Simulation summary

Task: estimate the HSE06 result for CdZnC₂N₄ (P2/m) (remark: doubtful: it includes the strain energy of another functional's geometry).
Answer: mixing energy relative to CdCN₂ and ZnCN₂ in the R3̄m structure 17.60 meV atom⁻¹